Calculated properties

With r2SCAN+U, we obtain for BaMn2O4 (P21/m) a density of 5.29 g/cm³ and an energy above competing phases of 11 meV/atom.
With r2SCAN meta-GGA, we obtain for tetragonal yttrium pyrogermanate (P43212) a density of 5.01 g/cm³, an energy above competing phases of 8 meV/atom and a cohesive energy of 6.11 eV/atom.